First-principles data

[r2SCAN+rVV10 and r2SCAN] C5H8LiNO4 in P1 (remark: signs depend on the cell's orientation): piezoelectric strain coefficient d21 = -4.6 pC/N, piezoelectric strain coefficient d22 = 7.1 pC/N, piezoelectric strain coefficient d23 = -0.3 pC/N, piezoelectric strain coefficient d24 = -5.1 pC/N, piezoelectric strain coefficient d25 = -1.0 pC/N, piezoelectric strain coefficient d26 = 1.9 pC/N
[DFT (r2SCAN)] α-tellurium(IV) oxide in P41212, No. 92 (remark: signs depend on the cell's orientation): piezoelectric strain coefficient d14 = 9.3 pC/N [observed: piezoelectric coefficient d14 = 8.13 pC/N (paratellurite)]
[DFT (r2SCAN)] Be2 Ge1 O7 Sm2 in P-421m, No. 113 (remark: signs depend on the cell's orientation): piezoelectric strain coefficient d14 = 2.7 pC/N, piezoelectric strain coefficient d36 = 2.2 pC/N
[PBEsol+U] SrRhRuO6 in P312 (remark: signs depend on the cell's orientation): piezoelectric strain coefficient d14 = 0.0 pC/N, piezoelectric strain coefficient d22 = 3.9 pC/N
[DFT (r2SCAN)] N3 Sr1 W1 in P1, No. 1 (remark: signs depend on the cell's orientation): piezoelectric strain coefficient d11 = -5.2 pC/N, piezoelectric strain coefficient d12 = 4.8 pC/N, piezoelectric strain coefficient d13 = -2.4 pC/N, piezoelectric strain coefficient d14 = 5.6 pC/N, piezoelectric strain coefficient d15 = 12.8 pC/N, piezoelectric strain coefficient d16 = -15.9 pC/N
[r2SCAN+rVV10 and r2SCAN] Hg1 Se4 Zn3 in Pmn21, No. 31 (remark: signs depend on the cell's orientation): piezoelectric strain coefficient d15 = -5.8 pC/N, piezoelectric strain coefficient d24 = -5.8 pC/N, piezoelectric strain coefficient d31 = -1.8 pC/N, piezoelectric strain coefficient d32 = -1.8 pC/N, piezoelectric strain coefficient d33 = 2.6 pC/N
[r2SCAN+U and PBEsol+U] Sr3TiMo2O9 in C2 (remark: signs depend on the cell's orientation): piezoelectric strain coefficient d14 = -1.5 pC/N, piezoelectric strain coefficient d16 = 3.7 pC/N, piezoelectric strain coefficient d21 = -0.2 pC/N, piezoelectric strain coefficient d22 = 2.6 pC/N, piezoelectric strain coefficient d23 = -0.4 pC/N, piezoelectric strain coefficient d25 = 0.0 pC/N
[r2SCAN+rVV10 and r2SCAN] TeSe2 in P1 (remark: signs depend on the cell's orientation): piezoelectric strain coefficient d11 = 80.7 pC/N, piezoelectric strain coefficient d12 = 11.3 pC/N, piezoelectric strain coefficient d13 = -94.2 pC/N, piezoelectric strain coefficient d14 = 57.8 pC/N, piezoelectric strain coefficient d15 = -4.0 pC/N, piezoelectric strain coefficient d16 = -0.7 pC/N